We ran r2SCAN on Sr₂MgAg₄In₃ (space group P-4m2) and found that its convex hull distance ΔE_hull is 66 meV per atom, its atomisation energy per atom is 2.71 eV atom⁻¹, its electronic density of states at the Fermi level N(E_F) is 0.53 per eV per atom, its unrenormalised electronic heat capacity coefficient is 12.5 mJ/(mol K²) and its mass density is 6.39 g/cm3. We ran r2SCAN on Ba7In4 (space group P-6m2) and found that its convex hull distance ΔE_hull is 46 meV per atom, its atomisation energy per atom is 2.59 eV atom⁻¹, its electronic density of states at the Fermi level N(E_F) is 0.61 per eV per atom, its unrenormalised electronic heat capacity coefficient is 15.8 mJ/(mol K²) and its mass density is 4.72 g/cm3. We ran r²SCAN+rVV10 on MgInTe2 (space group R-3m) and found that its convex hull distance ΔE_hull is 76 meV per atom, its atomisation energy per atom is 3.03 eV atom⁻¹, its electronic density of states at the Fermi level N(E_F) is 0.25 per eV per atom, its unrenormalised electronic heat capacity coefficient is 2.40 mJ/(mol K²), its mass density is 5.85 g/cm3 and its formation energy per atom including spin-orbit coupling is -0.650 eV atom⁻¹. When Sr₂Ga₂Al (space group C2/m) is calculated with r2SCAN, the convex hull distance ΔE_hull is 38 meV per atom, the atomisation energy per atom is 3.01 eV atom⁻¹, the electronic density of states at the Fermi level N(E_F) is 0.48 per eV per atom, the unrenormalised electronic heat capacity coefficient is 5.65 mJ/(mol K²) and the mass density is 4.00 g/cm3. We ran r2SCAN on ScHf₂Cu₄Si₄ (space group Immm) and found that its convex hull distance ΔE_hull is 13 meV per atom, its atomisation energy per atom is 5.21 eV atom⁻¹, its electronic density of states at the Fermi level N(E_F) is 0.32 per eV per atom, its unrenormalised electronic heat capacity coefficient is 8.4 mJ/(mol K²), its mass density is 7.91 g/cm3 and its formation energy per atom including spin-orbit coupling is -0.574 eV atom⁻¹. When ordered IrIn₀.₅Al₀.₅ (space group P4/mmm) is calculated with r2SCAN, the convex hull distance ΔE_hull is 42 meV per atom, the atomisation energy per atom is 5.64 eV atom⁻¹, the electronic density of states at the Fermi level N(E_F) is 0.32 per eV per atom, the unrenormalised electronic heat capacity coefficient is 1.50 mJ/(mol K²), the mass density is 14.46 g/cm3 and the formation energy per atom including spin-orbit coupling is -0.555 eV atom⁻¹. We ran r²SCAN+rVV10 on La2Sn3Bi3 (space group Pmmm) and found that its convex hull distance ΔE_hull is 62 meV per atom, its atomisation energy per atom is 3.91 eV atom⁻¹, its electronic density of states at the Fermi level N(E_F) is 0.70 per eV per atom, its unrenormalised electronic heat capacity coefficient is 13.28 mJ/(mol K²), its mass density is 8.99 g/cm3 and its formation energy per atom including spin-orbit coupling is -0.598 eV atom⁻¹. When ZrCo₃B₂ (space group R-3m) is calculated with r2SCAN, the convex hull distance ΔE_hull is 47 meV per atom, the atomisation energy per atom is 5.86 eV atom⁻¹, the electronic density of states at the Fermi level N(E_F) is 0.37 per eV per atom, the unrenormalised electronic heat capacity coefficient is 5.28 mJ/(mol K²) and the mass density is 7.98 g/cm3. We ran r2SCAN on CaGa2Al2 (space group I4/mmm) and found that its convex hull distance ΔE_hull is 0.0 meV per atom, its atomisation energy per atom is 3.39 eV atom⁻¹, its electronic density of states at the Fermi level N(E_F) is 0.31 per eV per atom, its unrenormalised electronic heat capacity coefficient is 3.65 mJ/(mol K²) and its mass density is 3.94 g/cm3. When Sc₄NiGe₈ (space group Pmm2) is calculated with r2SCAN, the convex hull distance ΔE_hull is 36 meV per atom, the atomisation energy per atom is 4.56 eV atom⁻¹, the electronic density of states at the Fermi level N(E_F) is 0.28 per eV per atom, the unrenormalised electronic heat capacity coefficient is 8.6 mJ/(mol K²) and the mass density is 5.89 g/cm3. We ran r2SCAN on Mn₁₃Fe₃ (space group Amm2) and found that its convex hull distance ΔE_hull is 45 meV per atom, its atomisation energy per atom is 3.45 eV atom⁻¹, its electronic density of states at the Fermi level N(E_F) is 0.62 per eV per atom, its unrenormalised electronic heat capacity coefficient is 23.2 mJ/(mol K²) and its mass density is 6.64 g/cm3. We ran r2SCAN on Ni₄CuGe (space group C2/m) and found that its convex hull distance ΔE_hull is 81 meV per atom, its atomisation energy per atom is 4.48 eV atom⁻¹, its electronic density of states at the Fermi level N(E_F) is 0.77 per eV per atom, its unrenormalised electronic heat capacity coefficient is 10.80 mJ/(mol K²) and its mass density is 9.33 g/cm3.